Computed values

Ta3MoO8 (space group I4/mmm, tetragonal) by SevenNet-l3i5 (machine-learned potential) (remark: doubtful: the cell's symmetry or starting geometry may have kept it from a lower structure) -> volume of the unit cell (24 atoms) 255.7 Å³, volume per atom 10.65 Å³